DFT results

Calculations on Mg2 O4 S2 (I4_1/amd) with r2SCAN+rVV10 yield a volume of the conventional unit cell of 514.9 Å³ and a number of atoms in the cell of 32.

With GGA-PBEsol, we obtain for L12 CrPt3 (Pm-3m) a volume of the conventional unit cell of 57.58 Å³ and a number of formula units Z of 1.

With DFT-LDA, we obtain for Ge1 Si1 (I2_12_12_1) a volume of the conventional unit cell of 329.7 Å³, a number of formula units Z of 8 and a volume per atom of 20.61 Å³.

With TM, we obtain for NaCl-type InSb a volume of the conventional unit cell of 216.7 Å³ and a number of atoms in the cell of 8.

With GGA-PBE, we obtain for cubic Cu2S a volume of the conventional unit cell (Z = 4) of 173.8 Å³.

Calculations on O6 S2 Ti1 (P-3m1) with SevenNet-l3i5+D3(BJ) (machine-learned potential) yield a volume of the conventional unit cell (9 atoms) of 125.3 Å³.

Calculations on C15 Sc6 Ta4 Ti6 (Im-3m) with r2SCAN meta-GGA yield a volume of the conventional unit cell of 712.4 Å³ and a number of formula units Z of 2.

With PET-MAD-S 1.6+D3(BJ) (machine-learned potential), we obtain for Ga1 In1 Se2 (P3m1) a volume of the conventional unit cell of 427.0 Å³ and a number of formula units Z of 4.

With DFT-LDA, we obtain for Bi1 K1 Zn1 (P4/nmm) a volume of the conventional unit cell of 168.7 Å³, a number of atoms in the cell of 6 and a volume per atom of 28.12 Å³.

With r2SCAN+SOC, we obtain for Ir2 Si1 (Pnma) a volume of the conventional unit cell (Z = 4) of 161.4 Å³ and a volume per atom of 13.45 Å³.

Calculations on Mo5 Nb6 Rh1 (Immm) with r2SCAN meta-GGA yield a volume of the conventional unit cell (Z = 2) of 396.9 Å³.

With HSE06+D3(BJ), we obtain for Te (C2) a volume of the conventional unit cell of 188.2 Å³, a number of atoms in the cell of 6 and a volume per atom of 31.37 Å³.